First-principles data

With SCAN, we obtain for Ni2MgSb in Fm-3m a volume of the unit cell (Z = 4) of 223.8 Å³.

With r2SCAN+rVV10, we obtain for Cs3Ag2O4 in Cmcm a volume of the unit cell of 796.3 Å³ and a number of formula units Z of 4.

Calculations on Ti3AuN in Pm-3m with r²SCAN yield a volume of the unit cell of 69.75 Å³ and a number of formula units Z of 1.

With r2SCAN+rVV10, we obtain for Hg18GeS20 in P-42m a volume of the unit cell of 990.6 Å³, a number of formula units Z of 1 and a volume per atom of 25.40 Å³.

Calculations on Ga4AlSb4As in I-4m2 with MACE-MPA-0 (machine-learned potential) yield a volume of the unit cell of 571.6 Å³ and a number of atoms in the cell of 20.

Calculations on Na3FeO3 in Cc with r2SCAN+U yield a volume of the unit cell of 765.5 Å³ and a number of formula units Z of 8.

Calculations on MgCuAsBr in P4/mmm with PET-OMat-S (machine-learned potential) yield a volume of the unit cell (Z = 1) of 80.51 Å³.

With r²SCAN, we obtain for Li9Al4Sn5 in P-3m1 a volume of the unit cell of 347.2 Å³ and a number of atoms in the cell of 18.